{"compound": "orthorhombic Ca2ZnSnO5", "space_group": "Cmc21", "system": "temperature: 600 K", "method": "DFT-r2SCAN", "median speed of heat-carrying phonons along the highest-κ direction [km s⁻¹]": 2.5, "median phonon lifetime (heat-carrying modes, κ_max direction) [ps]": 1.2}
{"compound": "orthorhombic perovskite CaZrS3", "method": "DFT-r2SCAN", "modulus of rigidity (G) [GPa]": 41, "elastic modulus (E) [GPa]": 104}
{"compound": "orthorhombic Zr2PdGa", "space_group": "Amm2", "method": "DFT-r2SCAN", "bulk modulus B [GPa]": 131}
{"compound": "delafossite CoPdO2", "system": "temperature: 300 K", "method": "r2SCAN+U", "remark": "metallic, and in good metals electrons carry most of the heat; the lattice part leaves out scattering by electrons, so may be too high", "charge-carrier thermal conductivity LσT at 300 K calculated with r²SCAN [W/(m·K)]": 140, "lattice thermal conductivity along the a axis [W/(m·K)]": 120, "b-axis lattice thermal conductivity [W/(m·K)]": 120, "phonon thermal conductivity parallel to c [W/(m·K)]": 120}
{"compound": "Nb2CS2/TiS3 monolayer", "method": "r2SCAN+rVV10 with HSE06 band edges", "remark": "this method failed a lab check: a barrier's change between two contacts, against spectra", "Schottky barrier Φn [eV]": 0.867, "Schottky barrier Φp [eV]": 0.248}
{"compound": "a-Ge48Si12Se40", "method": "r2SCAN+rVV10", "remark": "a learned potential made the glass", "density d [g/cm^3]": 4.58}
{"compound": "(20-21)-oriented hexagonal ordered Ta0.5Nb0.5N surface", "space_group": "P63/mmc", "method": "DFT-r2SCAN", "specific surface energy [J/m2]": 2.82}
{"compound": "tetragonal InSn", "space_group": "P4/mmm", "method": "DFT-r2SCAN", "DOS at EF [per eV per atom]": 0.50}
{"compound": "tetragonal CsK2CuO2", "space_group": "I4/mmm", "method": "DFT-r2SCAN", "mean net atomic charge of Cs from Bader analysis [e]": 0.77, "mean net atomic charge of K from Bader analysis [e]": 0.79, "mean net atomic charge of Cu from Bader analysis [e]": 0.30, "mean net atomic charge of O from Bader analysis [e]": -1.32}
{"compound": "Ni2WO6", "space_group": "P2/c", "method": "r2SCAN+U", "formation enthalpy [eV atom⁻¹]": -1.48}
{"compound": "orthorhombic Ag2SnTeS2", "space_group": "Cmc21", "method": "r2SCAN+rVV10", "electron effective mass along [001] [m₀]": 0.092, "electron effective mass along the b axis [m₀]": 0.12, "electron effective mass along a [m₀]": 0.14}
{"compound": "monoclinic Nb2Pd6Pt", "space_group": "C2/m", "method": "DFT-r2SCAN", "Drude plasma energy ħΩ_p [eV]": 3.16, "r.m.s. Fermi speed [×10⁵ m/s]": 3.32, "ρ0λ product [×10⁻¹⁶ Ω m²]": 18.3, "smallest principal plasma frequency [eV]": 2.75, "maximum plasma frequency [eV]": 3.37, "resistivity–mean free path product along the best axis [×10⁻¹⁶ Ω m²]": 15.6}
{"compound": "cubic SrIn3", "space_group": "Pm-3m", "method": "DFT-r2SCAN", "lowest zone-centre optic mode frequency (negative when imaginary) [cm-1]": 52.34}
{"compound": "trigonal ordered YAs0.5Sb0.5", "space_group": "P-3m1", "method": "DFT-HSE06", "theoretical E_gap [eV]": 0.00}
{"compound": "NiSb(10-10) on ScAuSn(110)", "method": "r2SCAN+rVV10", "shortest nearest-neighbor distance across the interface [Å]": 2.72, "interface dipole potential [eV]": 0.46}
{"compound": "33R-SiC", "system": "temperature: 300 K", "method": "DFT-r2SCAN", "a-axis lattice thermal conductivity of a single 100 nm grain [W/(m·K)]": 96, "lattice thermal conductivity along the b axis within a single 100 nm grain [W/(m·K)]": 96, "grain-interior phonon thermal conductivity parallel to c at 100 nm grain size [W/(m·K)]": 66}
{"compound": "Nb2InC MAX phase", "space_group": "P63/mmc", "method": "DFT-r2SCAN", "average Nb vibrational frequency ωav [cm-1]": 200, "average In vibrational frequency ωav [cm-1]": 120, "average C vibrational frequency ωav [cm-1]": 574}
{"compound": "KCrTe2", "space_group": "R-3m", "method": "rMS-RPBEl", "maximum site-projected spin moment [μ_B]": 3.286}
{"compound": "orthorhombic Sr2Bi4Sb", "space_group": "Fmmm", "method": "r2SCAN+rVV10", "nearest-neighbour spacing d(Bi–Bi) [Å]": 3.39, "nearest-neighbour bond length d(Sr–Sb) [Å]": 3.39}
{"compound": "tetragonal BaPtIn6", "space_group": "P4/mmm", "method": "DFT-r2SCAN", "bulk modulus B [GPa]": 58}
{"compound": "Ta3N5(110) on Sr3BiN(100)", "method": "r2SCAN+rVV10", "ideal work of separation (W_sep) [J/m2]": 1.99, "shortest nearest-neighbor distance across the interface [Å]": 1.84, "interface dipole potential [eV]": 1.85}
{"compound": "trigonal NaSrTlCl6", "space_group": "P312", "method": "DFT (LDA)", "CBM effective mass [m₀]": 0.58}
{"compound": "tetragonal Ti2FePtSb2", "space_group": "I-42d", "system": "p-type transport", "method": "r2SCAN + SOC", "remark": "The undoped crystal's own electrons and holes change the coefficient by 10 μV/K or more up to 10¹⁹ per cm³ at 900 K, and the second set's often at heavier doping and lower temperature too. Those values hang on the gap, and on giving electrons and holes the same relaxation time. HSE06 gives these bands a gap of 1.55 eV", "maximum S²σ/τ at 300 K [×10¹⁰ W/(m K² s)]": 23, "maximum S²σ/τ at 600 K [×10¹⁰ W/(m K² s)]": 49, "maximum S²σ/τ at 900 K [×10¹⁰ W/(m K² s)]": 60}
{"compound": "α-Li2O", "method": "HSE06+BSE", "remark": "doubtful: a label or description may not fit the structure that was computed", "binding energy Eb of the lowest-energy direct exciton [eV]": 0.846}